When Ag2CO3 (C2/c, #15) is calculated with r2SCAN+rVV10, the electron mass (at 4° from [101]) is 0.43 m_e, the electron mass (along b) is 0.58 m_e and the electron mass (at 20° from [10−1]) is 1.5 m_e.

We ran r2SCAN+rVV10 on ordered Rb1.5Li0.5S (Ibam, #72) and found that its electron mass (along a) is 0.32 m_e, its electron mass (along b) is 0.39 m_e and its electron mass (along c) is 0.46 m_e.

When C30H41KO6Si (R3m) is calculated with r2SCAN+rVV10, the electron mass (in the ab plane) is 34 m_e.

We ran r2SCAN+U on PbCoPaO5 (C2/c) and found that its electron mass (at 2° from c) is 16 m_e.

We ran r2SCAN+U on Ni5Se4O12Cl2 (P-1, #2) and found that its electron mass (at 3° from c) is 14 m_e, its electron mass (at 14° from b) is 20 m_e and its electron mass (at 11° from the normal to the bc plane) is 38 m_e.

We ran r2SCAN+U on CuMgMn4O8 (P1) and found that its electron mass (at 24° from [111]) is 0.67 m_e, its electron mass (at 15° from [1−1−1]) is 0.83 m_e and its electron mass (at 5° from b) is 1.4 m_e.

We ran r2SCAN+rVV10 on C3H3NOS2 (P21/c, #14) and found that its electron mass (at 18° from [10−1]) is 2.4 m_e, its electron mass (at 7° from [101]) is 4.1 m_e and its electron mass (along b) is 7.2 m_e.

When PaCe3Li3Se8 (R-3m, #166) is calculated with r2SCAN+rVV10, the electron mass (in the ab plane) is 1.9 m_e and the electron mass (along c) is 1.1 m_e.

We ran r2SCAN+rVV10 on PtCs2I4 (I4/mmm, #139) and found that its electron mass (in the ab plane) is 0.47 m_e.

We ran r2SCAN+U on Co3V(PO4)4 (Pm) and found that its electron mass (along b) is 4.1 m_e and its electron mass (at 9° from a) is 20 m_e.

When KAlTi2O6 (C2/c) is calculated with DFT (r2SCAN), the electron mass (at 6° from c) is 3.2 m_e, the electron mass (at 6° from the normal to the bc plane) is 7.5 m_e and the electron mass (along b) is 14 m_e.

When Zn2CuBa2P3 (P63/mmc, #194) is calculated with DFT (r2SCAN), the electron mass (in the ab plane) is 0.69 m_e and the electron mass (along c) is 0.71 m_e.

When RbGaH2P2O6 (P63mc, #186) is calculated with DFT (r2SCAN), the electron mass (in the ab plane) is 0.50 m_e and the electron mass (along c) is 0.91 m_e.

We ran DFT (r2SCAN) on AcBa2TlO5 (Cmc21, #36) and found that its electron mass (along a) is 0.48 m_e, its electron mass (along b) is 0.51 m_e and its electron mass (along c) is 0.69 m_e.

When PdTeCl2 (P-1, #2) is calculated with r2SCAN+rVV10, the electron mass (at 20° from [1−10]) is 0.39 m_e, the electron mass (at 16° from [111]) is 0.85 m_e and the electron mass (at 18° from [11−1]) is 1.7 m_e.

When CaHg(SO4)2 (P-3m1) is calculated with DFT (r2SCAN), the electron mass (in the ab plane) is 0.75 m_e and the electron mass (along c) is 1.1 m_e.

When CrNaF6 (P-1, #2) is calculated with r2SCAN+U, the electron mass (at 6° from a) is 7.2 m_e, the electron mass (at 27° from [110]) is 14 m_e and the electron mass (at 11° from the normal to the ab plane) is 23 m_e.

When CsCuCrCl6 (C2) is calculated with r2SCAN+U+rVV10, the electron mass (along b) is 8.7 m_e.

We ran DFT (r2SCAN) on KC2O2N5 (P-1, #2) and found that its electron mass (at 19° from the normal to the bc plane) is 12 m_e and its electron mass (along b) is 22 m_e.

When TmLaNa2Te4 (P2/m, #10) is calculated with r2SCAN+rVV10, the electron mass (along b) is 0.45 m_e, the electron mass (at 8° from the normal to the bc plane) is 0.46 m_e and the electron mass (at 8° from c) is 0.75 m_e.

We ran r2SCAN+rVV10 on ordered AgInTe0.5Se1.5 (C2, #5) and found that its electron mass (normal to the bc plane) is 0.066 m_e, its electron mass (along b) is 0.074 m_e and its electron mass (along c) is 0.082 m_e.

When Ga2MnO4 (I-4, #82) is calculated with r2SCAN+U, the electron mass (in the ab plane) is 0.37 m_e and the electron mass (along c) is 0.34 m_e.

When TlSb3S5 (P21/c) is calculated with r2SCAN+rVV10, the electron mass (at 16° from [10−1]) is 0.62 m_e, the electron mass (along b) is 1.3 m_e and the electron mass (at 3° from [101]) is 1.5 m_e.

When C16H16O2 (P21/c, #14) is calculated with r2SCAN+rVV10, the electron mass (at 2° from a) is 0.77 m_e, the electron mass (along b) is 18 m_e and the electron mass (at 2° from the normal to the ab plane) is 40 m_e.